DFT results

| crystal | system | method | mean Hubbard parameter U from linear-response calculations [eV] | mean linear-response V (metal–ligand) [eV] | fraction of d character at the top of the valence band in PBEsol+U+V [%] |
|---|---|---|---|---|---|
| orthorhombic perovskite LaO₃V | element: V | PBEsol+U+V | 6.02 | 0.96 | 49 |